Simulation summary

Formula  Symmetry  Functional  Result
MgGeSi2N4  I-4  DFT-LDA  unit-cell volume (Z = 2) 178.8 Å³
ScUTe3  Cmcm  r2SCAN+rVV10  unit-cell volume (Z = 4) 598.4 Å³; volume per atom 29.92 Å³
ZrAgSn  F-43m  PET-OMat-S (machine-learned potential)  unit-cell volume (Z = 4) 276.6 Å³
Ca3Ni7B2  R-3m  r2SCAN meta-GGA  unit-cell volume (hexagonal axes) 474.5 Å³; number of atoms in the cell 36